Computed values

GaAl2C in P6_3/mmc / r²SCAN / ρ 4.22 g/cm³ / formation energy with respect to competing phases 80 meV/atom / energy of cohesion 4.46 eV/atom / DOS at the Fermi level 0.15 per eV per atom
MnCo2Zn2 in R-3m / r²SCAN / free-carrier plasma frequency 5.90 eV / rms electron group velocity at EF 5.92 ×10⁵ m/s / product of resistivity and mean free path 9.92 ×10⁻¹⁶ Ω m² / min. plasma freq. 5.52 eV / maximum Drude plasma frequency 6.07 eV / ρ × λ (best axis) 8.68 ×10⁻¹⁶ Ω m²